We ran r2SCAN+U on the (010) surface plane of BaNiF₄ (Cmc2₁) and found that its specific surface energy is 0.4 J/m2.

When the (011̄8) surface plane of LiAg₂GaAl₂O₆ (R3̄m) is calculated with r²SCAN (remark: may be polar), the specific surface energy is 1.9 J/m2.

When the (001) surface of β′-As2Te3 (P21/m) is calculated with r2SCAN+D4, the specific surface energy is 0.1 J/m2.

We ran PET-OMat-S (machine-learned potential) on the (11-20) surface of Mg4Pt2PdAg (R-3m) (6.7 Å film) and found that its specific surface energy is 1.0 J/m2.

When the (100) surface plane of ordered Mg₀.₇₅Zn₀.₂₅O (Pm3̄m) is calculated with r²SCAN, the specific surface energy is 1.0 J/m2.

We ran GGA-PBEsol on the (001) surface plane of Ta₂Nb₉ (C2/m) (12.4 Å film) and found that its specific surface energy is 2.8 J/m2.

When the (001) surface plane of TlAuS (P4₂/nmc) is calculated with r²SCAN, the specific surface energy is 0.2 J/m2.

When the (010) surface of Sc2Ag2SnS6 (C2/m) (11.2 Å film) is calculated with HSE (remark: doubtful: it includes the strain energy of another functional's geometry), the specific surface energy is 0.7 J/m2.

When the (001) surface plane of SrPt₂Zn₄ (P4₂/mnm) (10.3 Å film) is calculated with HSE (remark: doubtful: it includes the strain energy of another functional's geometry), the specific surface energy is 1.1 J/m2.

When the (101̄0) surface plane of Pt₃CuAg₂ (P3̄m1) (PtAg termination above PtCu) is calculated with r²SCAN, the specific surface energy is 1.6 J/m2.

We ran r²SCAN on the (012) surface of MnCoSi2 (P21) and found that its specific surface energy is 2.0 J/m2.

We ran r²SCAN on the (310) surface plane of Mo₃Zn₂N (P4₁32) and found that its specific surface energy is 2.3 J/m2.

We ran r2SCAN+rVV10 on the (112̄0) surface plane of NaLiGa₆Sn₂P₈ (P3m1) and found that its specific surface energy is 1.1 J/m2.

We ran r²SCAN on the (001) surface plane of WGeAs (C2/m) and found that its specific surface energy is 1.6 J/m2.

We ran r²SCAN on the (111) surface plane of GdAgTi₂O₆ (Pmc2₁) and found that its specific surface energy is 1.2 J/m2.

When the (112̄6) surface plane of HfGeBr₆ (R3) is calculated with r²SCAN, the specific surface energy is 0.1 J/m2.

We ran r²SCAN on the (013) surface plane of TiMoB₂ (Amm2) and found that its specific surface energy is 3.6 J/m2.

When the (102) surface of V5W3Re10Al2 (I4/mmm) is calculated with r²SCAN, the specific surface energy is 3.6 J/m2.

When the (101̄0) surface plane of Ce₂H₄Se (R3̄m) is calculated with r²SCAN, the specific surface energy is 0.8 J/m2.

We ran r²SCAN on the (111) surface plane of L12 LaPd₃ (Pm3̄m) (LaPd₃ termination above LaPd₃) and found that its specific surface energy is 1.2 J/m2.

We ran PET-OMat-S (machine-learned potential) on the (100) surface of Co3Si (I4/mmm) (3.5 Å film) and found that its specific surface energy is 2.3 J/m2.

We ran r2SCAN+SOC on the (100) surface plane of Ca₂Pd₂Au₃ (C2/m) (13.4 Å film) and found that its specific surface energy is 0.9 J/m2.

We ran r²SCAN on the (011) surface plane of SbO₂ (Pnna) (0.5 O (out of 2 O) termination above half a layer of Sb, 1.5 O (out of 2 O) and Sb) and found that its specific surface energy is 1.0 J/m2.

We ran r²SCAN on the (101̄2) surface plane of Sc₃PtZn₂ (P3̄m1) and found that its specific surface energy is 1.4 J/m2.